Simulation summary

Pt₅NiCr₂ in I4/mmm by DFT-r2SCAN → magnetic moment 0.91 μB/atom
TaTiIr10 in Pmma, 2 + 2 superlattice by DFT-r2SCAN → density of states within about 0.4 eV of the Fermi level 0.705 states/eV per atom
FeK₂P₂S₆ in P2₁/c by r2SCAN and HSE06 → highest polar longitudinal frequency 641 cm-1
La3SbTe2 in C2/c by r2SCAN+rVV10 → band centre from the Fermi level (filled shells, Sb 5p) -2.53 eV, electrons per atom (filled shells, Te 5s) 1.6, band centre from the Fermi level (filled shells, Te 5s) -12.18 eV, electrons per atom (filled shells, Te 5p) 4.4, band centre from the Fermi level (filled shells, Te 5p) -3.94 eV
AlIr₆Zn₅ in Immm, +1% uniaxial deformation along [100] by DFT-PBEsol → volume 13.4 Å³/atom
SrTiO glass (atomic ratio Sr:Ti:O = 20:20:60), F_O defect, avg. over sites by DFT-HSE06 (remark: this method failed its lab check; a learned potential made the glass) → transition level above valence band (+1/0) 3.96 eV, transition level below conduction band (+1/0) 0.85 eV
Ca3Mg2Ni7 in R-3m by DFT-r2SCAN → states at the Fermi level per eV per atom of its element (Ca 3d) 0.23, states at the Fermi level per eV per atom of its element (Ni 3d) 0.85
PuCeAs₂ in P4/mmm by r2SCAN+rVV10 → colour CIELAB (L*) 67, colour CIELAB (a*) 0.00, colour CIELAB (b*) 3, colour CIELAB (C*) 3
ZnAuRhSc in I-4m2 by DFT-r2SCAN → formation energy -0.71 eV/atom
Ca(H2SO4)2(HSO4)2 in P-1, (001) surface, ending in HO over O by r2SCAN+rVV10 → surface energy 0.10 J/m2
Ac₂YK₃O₆ in C2/m by DFT-r2SCAN → mean Bader charge (K) 0.81 e, mean Bader charge (Y) 2.17 e, mean Bader charge (Ac) 2.16 e, mean Bader charge (O) -1.49 e
RhInBi₂O₆ in P2₁/c by DFT-r2SCAN → electrons per atom (filled shells, Bi 6s) 1.8, band centre from the valence band top (filled shells, Bi 6s) -9.17 eV, electrons per atom (filled shells, Bi 6p) 1.3, band centre from the valence band top (filled shells, Bi 6p) -4.54 eV, electrons per atom (filled shells, In 5s) 0.6, band centre from the valence band top (filled shells, In 5s) -6.48 eV
C₇H₆Cu₂I₂N₂ in P2₁/c by r2SCAN+rVV10 → volume 13.1 Å³/atom
SrAg2InGa in Imm2 by DFT-r2SCAN → plasma frequency 5.13 eV, rms Fermi velocity 7.88 ×10⁵ m/s, resistivity times mean free path 16.0 ×10⁻¹⁶ Ω m², lowest plasma frequency 4.79 eV, highest plasma frequency 5.35 eV, resistivity times mean free path along best axis 15.2 ×10⁻¹⁶ Ω m²
Ca₅B₃O₉F in Cm, +6.75% shear, axes [100] and [010] by DFT-r2SCAN → electron effective mass 0.57 m_e
Ga₅PtLa₃O₁₄ in P321 by DFT-r2SCAN → largest electrons' part of the Pockels coefficient 0.69 pm/V